We ran r²SCAN on Sr3MgAu3 [C2/m] and found that its convex hull distance ΔE_hull is 23 meV/atom, its atomization energy per atom is 3.20 eV/atom, its electronic density of states at the Fermi level N(E_F) is 0.47 per eV per atom, its bare electronic specific heat coefficient γ is 7.84 mJ/(mol K²), its volumetric mass density is 7.31 g/cm^3 and its ΔH_f (incl. SOC) is -0.723 eV/atom. We ran r2SCAN+rVV10 on FeRb₂Se₃ [Cmcm, orthorhombic] and found that its convex hull distance ΔE_hull is 72 meV/atom, its atomization energy per atom is 3.37 eV/atom, its electronic density of states at the Fermi level N(E_F) is 0.12 per eV per atom, its bare electronic specific heat coefficient γ is 1.62 mJ/(mol K²) and its volumetric mass density is 4.29 g/cm^3. When LaHfPd2 [R-3m] is calculated with r²SCAN, the convex hull distance ΔE_hull is 112 meV/atom, the atomization energy per atom is 5.28 eV/atom, the electronic density of states at the Fermi level N(E_F) is 0.75 per eV per atom, the bare electronic specific heat coefficient γ is 7.08 mJ/(mol K²), the volumetric mass density is 9.58 g/cm^3 and the ΔH_f (incl. SOC) is -0.654 eV/atom. We ran r²SCAN on Ni₅Ti [Cmmm, orthorhombic] and found that its convex hull distance ΔE_hull is 47 meV/atom, its atomization energy per atom is 4.92 eV/atom, its electronic density of states at the Fermi level N(E_F) is 1.00 per eV per atom, its bare electronic specific heat coefficient γ is 14.16 mJ/(mol K²) and its volumetric mass density is 8.50 g/cm^3.